Simulation summary

Compound & Symmetry & Functional & Daylight transmittance of a 10 nm film [%] & Spectral width of the indefinite-permittivity range [eV] & ⟨ε$_2$^inter⟩ (800–2500 nm) \\
\hline
tetragonal ZrBiGe$_2$O$_8$ & I$\bar{4}$m2 & r2SCAN & 80 & 0.94 & 0.01 \\